{"formula": "Ni5RuRh6 intermetallic", "sg": "Cmmm, #65", "xc": "r2SCAN meta-GGA", "partial DOS of Ni 3d states at E_F per eV and Ni atom": 0.90, "partial DOS of Ru 4d states at E_F per eV and Ru atom": 0.93, "partial DOS of Rh 4d states at E_F per eV and Rh atom": 0.98}
{"formula": "magnesium palladium platinum oxide MgPd2PtO6", "sg": "Cmmm, #65", "case": "Pd_{i}", "xc": "r²SCAN with HSE06 band edges", "remark": "further charges may be stable", "no. of unpaired electrons for defect charge +1": 1}
{"formula": "Ba5Y8Mn4O21", "sg": "I4/m", "case": "at 600 K", "xc": "r²SCAN+U", "cutoff frequency for 50% of the phonon heat transport in 100 nm grains [cm⁻¹]": 53, "cutoff frequency for 90% of the phonon heat transport in 100 nm grains [cm⁻¹]": 276}
{"formula": "cadmium zinc telluride Cd7ZnTe8", "sg": "F-43m, #216", "xc": "r²SCAN+rVV10 and r²SCAN", "vibrational frequency with the highest IR intensity [cm⁻¹]": 142, "intensity of the strongest IR band [km/mol]": 1229, "total infrared intensity [km/mol]": 1979, "max. polar LO freq. [cm⁻¹]": 174}
{"formula": "titanium vanadium oxide TiV15O24", "sg": "P1, #1", "xc": "PBEsol+U", "static ε_r": 26}
{"formula": "rhombohedral Sb", "sg": "R-3m", "xc": "r²SCAN+rVV10", "partial DOS of Sb 5s states at E_F per eV and Sb atom": 0.015, "partial DOS of Sb 5p states at E_F per eV and Sb atom": 0.056}
{"formula": "I4/mmm TiAl3(112) on F-43m AlP(110)", "xc": "r²SCAN+rVV10", "minimum interfacial distance [Å]": 2.44, "interfacial dipole shift [eV]": -0.44}
{"formula": "iron gallium germanide FeGaGe", "sg": "Fddd, #70", "xc": "r2SCAN meta-GGA", "μ_Fe [Bohr magnetons]": 2.09, "μ_Ge [Bohr magnetons]": -0.05}
{"formula": "ivsite (Na3(HSO4)(SO4))", "case": "(010) slab, terminated by half a layer of Na over O, from the bulk band edges", "xc": "r2SCAN meta-GGA", "valence band maximum below the vacuum level [eV]": 6.3}
{"formula": "cesium rubidium ruthenium fluoride CsRb2RuF6", "sg": "Pmmn, #59", "xc": "r2SCAN meta-GGA", "formation energy relative to the convex hull [meV atom⁻¹]": 35, "E_coh [eV per atom]": 3.96, "mass density [g/cm³]": 3.99}
{"formula": "barium indium germanide BaInGe", "sg": "P63/mmc, #194", "xc": "r2SCAN meta-GGA", "bulk modulus B_0 [GPa]": 40}
{"formula": "Si0.6B0.22Al0.13Zr0.05O1.825 glass", "xc": "r²SCAN with HSE06's shift", "remark": "a learned potential made the glass", "theoretical Tauc gap energy E_T [eV]": 5.831, "refractive index n at λ = 633 nm": 1.516}
{"formula": "CuZn9O10", "sg": "P1", "xc": "r²SCAN+U+rVV10", "shear modulus G [GPa]": 38}
{"formula": "Nb2MoRu", "sg": "P4/mmm", "xc": "PET-OMAD-S (machine-learned potential)", "average volume per atom [Å3/atom]": 16}
{"formula": "CsErZnSe3", "sg": "Cmcm", "case": "Zn vacancy", "xc": "r²SCAN+rVV10 with HSE06 band edges", "spectral width of the emission at T = 300 K (e⁻ capture, initial q = -1) [eV]": 0.43}
{"formula": "Mn3GeCl8", "sg": "R-3m, #166", "xc": "r²SCAN+U+rVV10", "average Mn Bader charge [e]": 1.45, "average Ge Bader charge [e]": 1.17, "average Cl Bader charge [e]": -0.69}
{"formula": "silver platinum gallium silicide Ag4Pt2GaSi", "sg": "P-6m2, #187", "case": "keeping the Mg4Pt2GaSi lattice", "xc": "r2SCAN meta-GGA", "e-ph resistivity at 300 K (I ∥ ab) [micro-ohm cm]": 23.27, "phonon-induced electrical resistivity in the c direction at 300 K [micro-ohm cm]": 66.45, "λ_e-ph": 1.050, "average distance an electron travels between collisions at 300 K [nm]": 3.840}
{"formula": "cubic TlBr(100) deposited on cubic BaSnO3(100)", "xc": "r²SCAN+rVV10 with HSE06 band edges", "valence band offset ΔE_v (positive if lower in BaSnO3) [eV]": 0.798, "conduction band offset ΔE_c (positive if lower in BaSnO3) [eV]": 0.0638}
{"formula": "vanadium molybdenum nitride VMo2N4", "sg": "P21212, #18", "xc": "r2SCAN meta-GGA", "E_form [eV per atom]": -0.8}
{"formula": "Y3GeN2", "sg": "P63/mmc", "xc": "r2SCAN meta-GGA", "bulk modulus B_0 [GPa]": 125}
{"formula": "HfZr2S3Te3", "sg": "Cm, #8", "case": "ε_biax = +2.4% in the (001) plane, all other strains zero", "xc": "r²SCAN+D3(BJ)", "strain energy [meV atom⁻¹]": 10.27, "mean biaxial stress (tension positive) [GPa]": 2.557}
{"formula": "CrCo4Al5 intermetallic", "sg": "P4/mmm, #123", "xc": "r2SCAN meta-GGA", "average Cr Bader charge [e]": -0.15, "average Co Bader charge [e]": -2.12, "average Al Bader charge [e]": 1.73}
{"formula": "Mg3La3Pt2Ag intermetallic", "sg": "P-62m, #189", "xc": "DFT (PBEsol)", "average volume per atom [Å3/atom]": 23}
{"formula": "strontium bismuth oxide Sr4Bi2O", "sg": "P21/m, #11", "xc": "HSE06 + SOC", "undoped σ/τ along the least conducting axis at 300 K [×10¹⁸ per Ω m s]": 0.024, "undoped σ/τ along the least conducting axis at 600 K [×10¹⁸ per Ω m s]": 0.28, "undoped σ/τ along the least conducting axis at 900 K [×10¹⁸ per Ω m s]": 0.78}